r2SCAN+rVV10 gives Sb2Te2S (P21/m) a volume of the unit cell (Z = 2) of 318.0 Å³.
PET-OMAD-S (machine-learned potential) gives Ge3Si5 (R3m) a volume of the unit cell (hexagonal axes) of 502.3 Å³, a number of formula units Z of 3 and a volume per atom of 20.93 Å³.
r2SCAN+rVV10 predicts that NiSeTl (C2/m) has a volume of the unit cell (12 atoms) of 257.9 Å³.
r2SCAN predicts that AlCu2In2Ni2 (Amm2) has a volume of the unit cell (Z = 4) of 394.7 Å³ and a volume per atom of 14.10 Å³.
r2SCAN predicts that BPrS3 (C2/c) has a volume of the unit cell (20 atoms) of 465.4 Å³.
r2SCAN+rVV10 gives Cs2KAlAs2 (Ibam) a volume of the unit cell (24 atoms) of 806.9 Å³.
PBEsol gives GeMg2O8SiZn2 (Imm2) a volume of the unit cell of 279.1 Å³ and a number of formula units Z of 2.
r2SCAN gives WB (P21/m) a volume of the unit cell (4 atoms) of 41.38 Å³.